Simulation summary

* tetragonal CaAu3Si (space group P4/nmm): DFT (r2SCAN) elastic constant (C11) 104 GPa, elastic constant (C12) 76.1 GPa, elastic constant (C13) 95.1 GPa, elastic constant (C33) 143 GPa, elastic constant (C44) 27.5 GPa, elastic constant (C66) 47.5 GPa
* ScP2S6 (space group R3): r2SCAN+rVV10 elastic constant (C11) 56.8 GPa, elastic constant (C12) 23.7 GPa, elastic constant (C13) 5.2 GPa, elastic constant (C33) 32.2 GPa, elastic constant (C44) 5.4 GPa, elastic constant (C14) -1.0 GPa
* monoclinic Ba2Pt2Ga (space group C2/c): DFT (r2SCAN) elastic constant (C11) 84.3 GPa, elastic constant (C12) 45.1 GPa, elastic constant (C13) 50.0 GPa, elastic constant (C22) 89.8 GPa, elastic constant (C23) 46.9 GPa, elastic constant (C33) 95.4 GPa
* monoclinic SF6 (space group C2/m): r2SCAN+rVV10 elastic constant (C11) 25.1 GPa, elastic constant (C12) 5.4 GPa, elastic constant (C13) 6.7 GPa, elastic constant (C22) 28.1 GPa, elastic constant (C23) 6.1 GPa, elastic constant (C33) 25.5 GPa
* BaSeS2 (space group P-421m): r2SCAN+rVV10 elastic constant (C11) 73.6 GPa, elastic constant (C12) 37.0 GPa, elastic constant (C13) 22.0 GPa, elastic constant (C33) 67.9 GPa, elastic constant (C44) 29.3 GPa, elastic constant (C66) 39.2 GPa
* LaGaBi2 (space group P6/mmm): r2SCAN+rVV10 elastic constant (C11) 99.9 GPa, elastic constant (C12) 36.7 GPa, elastic constant (C13) 36.8 GPa, elastic constant (C33) 111 GPa, elastic constant (C44) 37.6 GPa
* monoclinic Ag3Au2In2 (space group C2/m): DFT (r2SCAN) elastic constant (C11) 126 GPa, elastic constant (C12) 94.7 GPa, elastic constant (C13) 81.8 GPa, elastic constant (C22) 112 GPa, elastic constant (C23) 88.3 GPa, elastic constant (C33) 94.6 GPa
* MgCdSe2 (space group P3m1): r2SCAN+rVV10 and r2SCAN elastic constant (C11) 73.6 GPa, elastic constant (C12) 44.7 GPa, elastic constant (C13) 37.8 GPa, elastic constant (C33) 81.3 GPa, elastic constant (C44) 13.2 GPa, elastic constant (C14) -0.1 GPa
* TiTa2Sb (space group Ama2): DFT (r2SCAN) elastic constant (C44) 91.9 GPa, elastic constant (C55) 25.8 GPa, elastic constant (C66) 34.1 GPa
* orthorhombic Cs2PbO3 (space group Cmcm): DFT (r2SCAN) elastic constant (C11) 72.2 GPa, elastic constant (C12) 28.4 GPa, elastic constant (C13) 15.4 GPa, elastic constant (C22) 66.2 GPa, elastic constant (C23) 28.8 GPa, elastic constant (C33) 97.2 GPa
* triclinic Ca2MoN3 (space group P-1): DFT (r2SCAN) elastic constant (C44) 50.8 GPa, elastic constant (C55) 29.3 GPa, elastic constant (C66) 49.1 GPa, elastic constant (C14) -0.3 GPa, elastic constant (C15) -5.4 GPa, elastic constant (C16) -9.6 GPa
* paraelectric SbSI: r2SCAN+rVV10 elastic constant (C11) 31.9 GPa, elastic constant (C12) 10.6 GPa, elastic constant (C13) 9.4 GPa, elastic constant (C22) 64.8 GPa, elastic constant (C23) 17.2 GPa, elastic constant (C33) 33.6 GPa
* monoclinic CsFe4HC13O13 (space group Cc): r2SCAN+rVV10 elastic constant (C11) 18.2 GPa, elastic constant (C12) 7.5 GPa, elastic constant (C13) 9.3 GPa, elastic constant (C22) 15.4 GPa, elastic constant (C23) 10.2 GPa, elastic constant (C33) 19.5 GPa
* monoclinic ZrNb5C4 (space group C2/m): DFT (r2SCAN) elastic constant (C46) -28.3 GPa
* orthorhombic TaNb14Pd (space group Cmmm): DFT (r2SCAN) elastic constant (C44) 60.6 GPa, elastic constant (C55) 30.7 GPa, elastic constant (C66) 25.0 GPa
* monoclinic Ba2CoRuO6 (space group C2/m): r2SCAN+U elastic constant (C46) 2.9 GPa
* orthorhombic SrZn2AlGe (space group Imm2): DFT (r2SCAN) elastic constant (C11) 128 GPa, elastic constant (C12) 31.9 GPa, elastic constant (C13) 35.3 GPa, elastic constant (C22) 115 GPa, elastic constant (C23) 32.2 GPa, elastic constant (C33) 132 GPa
* hexagonal Hf6VSb2 (space group P-62m): DFT (r2SCAN) elastic constant (C11) 173 GPa, elastic constant (C12) 116 GPa, elastic constant (C13) 85.9 GPa, elastic constant (C33) 155 GPa, elastic constant (C44) 83.7 GPa
* AgSc(SO4)2 (space group C2/m): DFT (r2SCAN) elastic constant (C44) 21.1 GPa, elastic constant (C55) 19.3 GPa, elastic constant (C66) 28.9 GPa, elastic constant (C15) 21.4 GPa, elastic constant (C25) 21.7 GPa, elastic constant (C35) 18.4 GPa
* monoclinic Sc8PtAg2 (space group C2/m): DFT (r2SCAN) elastic constant (C44) 47.8 GPa, elastic constant (C55) 22.3 GPa, elastic constant (C66) 45.5 GPa, elastic constant (C15) -8.0 GPa, elastic constant (C25) 0.3 GPa, elastic constant (C35) -1.7 GPa
* LaGaSi (space group P3m1): DFT (r2SCAN) elastic constant (C11) 169 GPa, elastic constant (C12) 41.8 GPa, elastic constant (C13) 46.3 GPa, elastic constant (C33) 88.0 GPa, elastic constant (C44) 70.0 GPa, elastic constant (C14) -12.2 GPa
* orthorhombic Sc2CoSn6 (space group Cmmm): DFT (r2SCAN) elastic constant (C11) 144 GPa, elastic constant (C12) 35.1 GPa, elastic constant (C13) 68.0 GPa, elastic constant (C22) 120 GPa, elastic constant (C23) 40.7 GPa, elastic constant (C33) 128 GPa
* Pt6In5B2 (space group P-62m): DFT (r2SCAN) elastic constant (C11) 219 GPa, elastic constant (C12) 102 GPa, elastic constant (C13) 94.7 GPa, elastic constant (C33) 320 GPa, elastic constant (C44) 43.1 GPa
* tetragonal HfZr2InN (space group P4/mmm): DFT (r2SCAN) (remark: elastically unstable) elastic constant (C11) 154 GPa, elastic constant (C12) 160 GPa, elastic constant (C13) 100 GPa, elastic constant (C33) 312 GPa, elastic constant (C44) 53.2 GPa, elastic constant (C66) -1.1 GPa
* monoclinic CaAg2CrF8 (space group P2/m): r2SCAN+U elastic constant (C46) 4.0 GPa
* half-Heusler TiRhBi: DFT (r2SCAN) elastic constant (C11) 201 GPa, elastic constant (C12) 106 GPa, elastic constant (C44) 44.5 GPa
* La2Cu3AuGe4 (space group P-4m2): DFT (r2SCAN) elastic constant (C11) 153 GPa, elastic constant (C12) 65.5 GPa, elastic constant (C13) 82.0 GPa, elastic constant (C33) 155 GPa, elastic constant (C44) 61.3 GPa, elastic constant (C66) 42.4 GPa
* Mg3TeSe2 (space group Cc): r2SCAN+rVV10 and r2SCAN elastic constant (C44) 13.6 GPa, elastic constant (C55) 13.5 GPa, elastic constant (C66) 18.3 GPa, elastic constant (C15) 6.9 GPa, elastic constant (C25) -6.7 GPa, elastic constant (C35) 0.0 GPa
* SrZn2F6 (space group C2/m): DFT (r2SCAN) elastic constant (C11) 89.2 GPa, elastic constant (C12) 43.6 GPa, elastic constant (C13) 53.9 GPa, elastic constant (C22) 116 GPa, elastic constant (C23) 37.5 GPa, elastic constant (C33) 97.5 GPa
* monoclinic CaYIn2Te4 (space group P2/m): r2SCAN+rVV10 elastic constant (C11) 59.5 GPa, elastic constant (C12) 21.7 GPa, elastic constant (C13) 26.8 GPa, elastic constant (C22) 60.0 GPa, elastic constant (C23) 29.0 GPa, elastic constant (C33) 71.3 GPa
* tetragonal Pd5TlAs (space group P4/mmm): DFT (r2SCAN) elastic constant (C11) 205 GPa, elastic constant (C12) 141 GPa, elastic constant (C13) 115 GPa, elastic constant (C33) 217 GPa, elastic constant (C44) 57.9 GPa, elastic constant (C66) 74.2 GPa
* SrIn (space group Cmcm): DFT (r2SCAN) elastic constant (C11) 33.1 GPa, elastic constant (C12) 16.9 GPa, elastic constant (C13) 20.8 GPa, elastic constant (C22) 61.3 GPa, elastic constant (C23) 18.6 GPa, elastic constant (C33) 64.3 GPa